Simulation summary

- rhombohedral NbAg3TeS3 in R3m, #160: PBE volume of the conventional unit cell (hexagonal axes) 698.6 Å³, number of formula units Z 3, volume per atom 29.11 Å³
- CaIrO3 in R-3: PBEsol (remark: doubtful) unit-cell volume (hexagonal axes, Z = 6) 373.3 Å³
- cubic TaTl3O4 in I-43m, #217: r2SCAN volume of the conventional unit cell 324.5 Å³, number of atoms in the cell 16, volume per atom 20.28 Å³
- trigonal RuNb2HfN4 in P3m1, #156: HSE12+SOC volume of the unit cell 86.11 Å³, number of formula units Z 1, volume per atom 10.76 Å³
- zinc-blende boron phosphide: r2SCAN+rVV10 unit cell volume 92.76 Å³, number of formula units Z 4, volume per atom 11.60 Å³
- cubic InNi2Sc in Fm-3m, #225: PBE cell volume V 248.4 Å³, number of atoms in the cell 16
- rhombohedral ZnPd2CoSc4 in R-3m, #166: r2SCAN volume of the unit cell (hexagonal axes) 415.7 Å³, number of formula units Z 3
- alpha-sodium ferrite: PBEsol (remark: not the ground state) volume of the unit cell (hexagonal axes, 12 atoms) 126.0 Å³